Computed values

Rb2Zn2TeO6 (C2/m) by DFT-r2SCAN → minimum tellurium–oxygen bond distance d<sub>min</sub> 1.95 Å, minimum zinc–oxygen bond distance d<sub>min</sub> 2.12 Å, minimum rubidium–oxygen bond distance d<sub>min</sub> 2.80 Å
Sc<sub>5</sub>Ru<sub>4</sub>Zn (P4/mmm) by DFT-r2SCAN → minimum scandium–ruthenium bond distance d<sub>min</sub> 2.70 Å, minimum scandium–zinc bond distance d<sub>min</sub> 2.91 Å
Sm<sub>9</sub>Ga<sub>4</sub> (I4/m) by DFT-r2SCAN → minimum samarium–gallium bond distance d<sub>min</sub> 2.98 Å
Ba2CuAu4Ga3 (P-4m2) by DFT-r2SCAN → minimum gold–gallium bond distance d<sub>min</sub> 2.64 Å, minimum copper–gold bond distance d<sub>min</sub> 2.65 Å, minimum barium–copper bond distance d<sub>min</sub> 3.45 Å
C<sub>7</sub>H<sub>6</sub>BNO<sub>3</sub> (P2<sub>1</sub>/c) by r2SCAN+rVV10 → distance between nearest carbon atoms 1.39 Å
Sr<sub>8</sub>Au<sub>2</sub>Zn (C2/m) by DFT-r2SCAN → minimum strontium–gold bond distance d<sub>min</sub> 3.21 Å, minimum strontium–zinc bond distance d<sub>min</sub> 3.32 Å
NiCu<sub>4</sub>Sn (Pmmn) by DFT-r2SCAN → distance between nearest copper atoms 2.45 Å, minimum nickel–copper bond distance d<sub>min</sub> 2.57 Å, minimum nickel–tin bond distance d<sub>min</sub> 2.59 Å
C12H10ClN3O4 (P-1) by r2SCAN+rVV10 → distance between nearest carbon atoms 1.38 Å, minimum carbon–chlorine bond distance d<sub>min</sub> 1.73 Å
SrNiC (P4/nmm) by r2SCAN+rVV10 → minimum nickel–carbon bond distance d<sub>min</sub> 1.98 Å, minimum strontium–carbon bond distance d<sub>min</sub> 2.91 Å
C<sub>10</sub>H<sub>20</sub>MoN<sub>2</sub>O<sub>2</sub> (P-1) by r2SCAN+rVV10 → minimum hydrogen–carbon bond distance d<sub>min</sub> 1.08 Å, minimum carbon–oxygen bond distance d<sub>min</sub> 1.27 Å, minimum nitrogen–carbon bond distance d<sub>min</sub> 1.34 Å, distance between nearest molybdenum atoms 2.06 Å
CaHfTaIr2 (I-4m2) by DFT-r2SCAN → distance between nearest iridium atoms 2.58 Å, minimum hafnium–iridium bond distance d<sub>min</sub> 2.62 Å, minimum tantalum–iridium bond distance d<sub>min</sub> 2.62 Å, minimum calcium–iridium bond distance d<sub>min</sub> 3.40 Å
NaCeP<sub>2</sub>Se<sub>6</sub> (P2<sub>1</sub>/c) by r2SCAN+rVV10 → minimum phosphorus–selenium bond distance d<sub>min</sub> 2.16 Å, minimum cerium–selenium bond distance d<sub>min</sub> 3.05 Å, minimum sodium–selenium bond distance d<sub>min</sub> 3.07 Å
LiCa<sub>2</sub>PuO<sub>6</sub> (P2<sub>1</sub>/c) by r2SCAN+U → minimum plutonium–oxygen bond distance d<sub>min</sub> 1.98 Å, minimum lithium–oxygen bond distance d<sub>min</sub> 2.14 Å, minimum calcium–oxygen bond distance d<sub>min</sub> 2.33 Å
TaVMo (P4/nmm) by DFT-r2SCAN → minimum vanadium–molybdenum bond distance d<sub>min</sub> 2.65 Å, minimum tantalum–molybdenum bond distance d<sub>min</sub> 2.75 Å
Rb<sub>3</sub>ScBi<sub>2</sub> (Ibam) by r2SCAN+rVV10 → minimum scandium–bismuth bond distance d<sub>min</sub> 2.95 Å, minimum rubidium–bismuth bond distance d<sub>min</sub> 3.68 Å
Pr<sub>2</sub>(C<sub>2</sub>O<sub>4</sub>)<sub>3</sub>·6H<sub>2</sub>O (P-1) by r2SCAN+rVV10 → minimum hydrogen–oxygen bond distance d<sub>min</sub> 0.97 Å, minimum carbon–oxygen bond distance d<sub>min</sub> 1.25 Å, minimum praseodymium–oxygen bond distance d<sub>min</sub> 2.47 Å